DFT results

Within r2SCAN meta-GGA, Cu2AsSeS2 (Cmc21) is found to have a colour CIELAB (L*) of 61, a colour CIELAB (a*) of -3, a colour CIELAB (b*) of -6 and a colour CIELAB (C*) of 7.
Within r2SCAN meta-GGA, YRh2Si4 (Pnma) is found to have a colour CIELAB (L*) of 74, a colour CIELAB (a*) of -1, a colour CIELAB (b*) of 0.00 and a colour CIELAB (C*) of 1.
BaRh12B6 (R-3m) was studied in r2SCAN meta-GGA, where its colour CIELAB (L*) equals 80, its colour CIELAB (a*) equals 1, its colour CIELAB (b*) equals 1 and its colour CIELAB (C*) equals 1.
Pd3VTe4 (P-43m) was studied in r2SCAN+rVV10, where its colour CIELAB (L*) equals 69, its colour CIELAB (a*) equals -1, its colour CIELAB (b*) equals 2 and its colour CIELAB (C*) equals 2.
Within r2SCAN meta-GGA, Ta5VSb2 (P-4m2) is found to have a colour CIELAB (L*) of 80, a colour CIELAB (a*) of -1, a colour CIELAB (b*) of 1 and a colour CIELAB (C*) of 2.
Hf6ON (P-31c) was studied in r2SCAN meta-GGA, where its colour CIELAB (L*) equals 75, its colour CIELAB (a*) equals -1, its colour CIELAB (b*) equals -1 and its colour CIELAB (C*) equals 2.
LaGdO2 (R-3m) was studied in r2SCAN meta-GGA, where its colour CIELAB (L*) equals 86, its colour CIELAB (a*) equals -9, its colour CIELAB (b*) equals 25 and its colour CIELAB (C*) equals 26.
La5Pt2Ge5 (C2/m) was studied in r2SCAN meta-GGA, where its colour CIELAB (L*) equals 74, its colour CIELAB (a*) equals 0.00, its colour CIELAB (b*) equals 0.00 and its colour CIELAB (C*) equals 0.00.
Within r2SCAN meta-GGA, Mg3Ge2 (P4_32_12) is found to have a colour CIELAB (L*) of 84, a colour CIELAB (a*) of -1, a colour CIELAB (b*) of -1 and a colour CIELAB (C*) of 2.
NdZn11 (I4_1/amd) was studied in r2SCAN meta-GGA, where its colour CIELAB (L*) equals 86, its colour CIELAB (a*) equals -2, its colour CIELAB (b*) equals -2 and its colour CIELAB (C*) equals 3.
CaLu2 (Fd-3m) was studied in r2SCAN meta-GGA, where its colour CIELAB (L*) equals 80, its colour CIELAB (a*) equals 4, its colour CIELAB (b*) equals -6 and its colour CIELAB (C*) equals 7.
Nb3Mo2Ru (Cmmm) was studied in r2SCAN meta-GGA, where its colour CIELAB (L*) equals 83, its colour CIELAB (a*) equals 1, its colour CIELAB (b*) equals 4 and its colour CIELAB (C*) equals 4.
Within r2SCAN meta-GGA, Sc4AgZn3 (P4/mmm) is found to have a colour CIELAB (L*) of 73, a colour CIELAB (a*) of 3, a colour CIELAB (b*) of 1 and a colour CIELAB (C*) of 3.
Within r2SCAN meta-GGA, Ta2Mn3Ge (P63/mmc) is found to have a colour CIELAB (L*) of 79, a colour CIELAB (a*) of 0.00, a colour CIELAB (b*) of 2 and a colour CIELAB (C*) of 2.
Within r2SCAN meta-GGA, Hf2TiRh5 (Pbam) is found to have a colour CIELAB (L*) of 77, a colour CIELAB (a*) of 0.00, a colour CIELAB (b*) of 2 and a colour CIELAB (C*) of 2.
Within r2SCAN+rVV10, Sn5SbTe4 (I4/mmm) is found to have a colour CIELAB (L*) of 89, a colour CIELAB (a*) of 4, a colour CIELAB (b*) of 0.00 and a colour CIELAB (C*) of 4.